Computed values

When Al6Tc in Cmcm is calculated with the RPA on formation and cohesion (on r²SCAN's orbitals), the random-phase-approximation (RPA) formation energy is -0.29 eV per atom and the RPA cohesive energy is 4.04 eV per atom.